Li2InSbSe4 (I-4m2), (100) surface, 8.4 Å film / DFT (PBEsol) / valence band maximum below the vacuum level 4.7 eV
Mn$_{5}$O$_{8}$ (C2/m), (100) slab, outermost layer Mn, subsurface 4 O, from the bulk band edges / HSE06 hybrid DFT / valence band maximum below the vacuum level 5.3 eV
ordered ZnSe$_{0.25}$S$_{0.75}$ (R3m), (10$\bar{1}$16) slab, outermost layer Zn$_{4}$SeS$_{3}$, subsurface Zn$_{4}$SeS$_{3}$, from the bulk band edges / r2SCAN meta-GGA / valence band maximum below the vacuum level 5.9 eV
TiHf$_{3}$Ba$_{4}$O$_{12}$ (Amm2), (100) slab, outermost layer BaO, subsurface HfO$_{2}$, BaO, HfO$_{2}$, BaO and HfO$_{2}$, from the bulk band edges / HSE06 hybrid DFT / valence band maximum below the vacuum level 4.6 eV
Cd$_{3}$Mg$_{2}$SSe$_{4}$ (R3m), (11$\bar{2}$0) slab, 8.4 Å thick film / HISS / valence band maximum below the vacuum level 6.8 eV
SnO (Pmn21), (120) surface, ending in O over Sn, from the bulk band edges / r²SCAN+rVV10 / valence band maximum below the vacuum level 5.1 eV; vs expt.: SnO (P4/nmm): surface ionisation energy = 4.65 eV (film, p-type, measured in air, photoelectron spectroscopy in air)
Sr2CaF6 (I4/mmm), (103) surface / r²SCAN+rVV10 / valence band maximum below the vacuum level 8.1 eV
tripotassium orthovanadate (P2$_{1}$3), (110) slab / r²SCAN+U / valence band maximum below the vacuum level 5.3 eV
Cu$_{3}$Cr$_{4}$P$_{6}$O$_{24}$ (P$\bar{1}$), (010) slab, outermost layer O, subsurface CrO$_{2}$, from the bulk band edges / HSE06 hybrid DFT / valence band maximum below the vacuum level 8.0 eV
magnetoplumbite-type calcium hexaluminate, (10$\bar{1}$2) slab, outermost layer a half-occupied layer of Al, subsurface AlO, from the bulk band edges / r2SCAN meta-GGA / valence band maximum below the vacuum level 6.5 eV
Ba2Ge2Te5 (Pna21), (010) surface, ending in Te over GeTe, Te and Te, from the bulk band edges / r²SCAN+rVV10 / valence band maximum below the vacuum level 5.4 eV
quadruple perovskite calcium copper titanium oxide, (110) slab, outermost layer 2 O, subsurface O, from the bulk band edges / HSE06 hybrid DFT / valence band maximum below the vacuum level 7.5 eV